Calculated properties

Compound	Symmetry	System	Functional	Seebeck coefficient at room temperature and an electron concentration of 10²⁰ cm⁻³ in the constant relaxation time approximation [uV/K]	Thermopower at room temperature for hole doping of 10²⁰ cm⁻³ within the constant scattering time approximation [uV/K]
Y3HfPt4PbBi3	P-43m	temperature: 300, doping: 20	a constant relaxation time in r2SCAN with spin-orbit coupling	-72	78